With DFT-r2SCAN, we obtain for Cd6O8Rh (Fm-3m) a n(Cd 4d) per atom summed over filled states of 9.9, a cadmium 4d band centre (filled states only, Fermi level at zero) of -7.44 eV, a n(Rh 4d) per atom summed over filled states of 7.0, a rhodium 4d band centre (filled states only, Fermi level at zero) of -2.96 eV, a n(O 2p) per atom summed over filled states of 5.2 and an oxygen 2p band centre (filled states only, Fermi level at zero) of -3.08 eV.

With r2SCAN+rVV10, we obtain for Ba3Bi (P21/m) a C11 of 26.7 GPa, a C12 of 2.0 GPa, a C13 of 7.7 GPa, a C22 of 36.5 GPa, a C23 of 14.1 GPa and a C33 of 24.1 GPa.

With r2SCAN+U, we obtain for F6KMoTl2 (Fm-3m) a Curie–Weiss θ of -0.68 K.

With r2SCAN+rVV10, we obtain for BO6Sc3 (Pnma) a bulk elastic modulus of 181 GPa.

With PBEsol+DMFT, we obtain for L21 AlCo2Mn ((111)-plane biaxial strain: +2.4%) a maximum long-time d-shell magnetic moment in the paramagnetic phase of 3.317 μ_B and a highest instantaneous on-site magnetic moment of the d electrons of 3.526 μ_B.

Calculations on Br5CeCs2 (Pnma) with r2SCAN+U yield an EFG Vzz (Cs) of 3.22 ×10²¹ V/m², an EFG asymmetry (Cs) of 0.82, a modulus of the cesium nuclear quadrupole coupling e²Qq/h of 0.267 MHz and a highest zero-field quadrupole resonance frequency of the Cs nuclei of 0.053 MHz.

With r2SCAN+rVV10, we obtain for Ba2InNdS5 (Cmc21) a Bader volume averaged over Ba sites of 26.2 Å^3, a Bader volume averaged over Nd sites of 19.1 Å^3, a Bader volume averaged over In sites of 18.1 Å^3 and a Bader volume averaged over S sites of 31.0 Å^3.

With DFT (LDA), we obtain for Ga3S3SeTe2Tl3 (P31m) a cell volume per atom of 26.5 Å³/atom.

With DFT-r2SCAN, we obtain for tetragonal FOY (P4/nmm) a hole polaron binding energy (Fröhlich model) of 344 meV and a Fröhlich polaron binding energy Ep (electron) of 163 meV.

Calculations on Pd2SrZn4 (P42/mnm) with DFT-r2SCAN yield a λ at the reflectance dip of 440 nm and a reflectance at the dip of 49 %.

With HSE06 with spin–orbit coupling, we obtain for ordered InSe0.5S0.5 (R3m) an intrinsic electrical conductivity in the a direction divided by the relaxation time at 300 K of 0.00018 ×10¹⁸ per Ω m s, an intrinsic electrical conductivity in the a direction divided by the relaxation time at 600 K of 0.060 ×10¹⁸ per Ω m s, an intrinsic electrical conductivity in the a direction divided by the relaxation time at 900 K of 0.58 ×10¹⁸ per Ω m s, an intrinsic σ/τ along c at 300 K of 0.00043 ×10¹⁸ per Ω m s, an intrinsic σ/τ along c at 600 K of 0.13 ×10¹⁸ per Ω m s and an intrinsic σ/τ along c at 900 K of 1.2 ×10¹⁸ per Ω m s.

Calculations on Mo2N (P-31m) with DFT-r2SCAN yield a formation energy of -0.32 eV per atom. When Mo2N (phase not stated) is measured, the formation enthalpy is -19.5 kcal/mol (298.15 K, combustion calorimetry).

With DFT-r2SCAN, we obtain for As on Si's site next to As on Si's site in diamond cubic Si (Fd-3m) an ε(2+/+) − Ev of 0.25 eV and an ε(+/0) − Ev of 0.62 eV.

Calculations on C17H14N4S (P21) with r2SCAN+rVV10 yield a formation energy of 0.03 eV per atom.

Calculations on a sheet of GeSeTe (on the lattice of PtSeTe) with r2SCAN+rVV10 (remark: doubtful: a control may not isolate what it is meant to, or may not be quite as described) yield a work function φ of 5.39 eV.

Calculations on SSe3TiW (P3m1) with r2SCAN+rVV10 yield a cell volume per atom of 20.7 Å³/atom.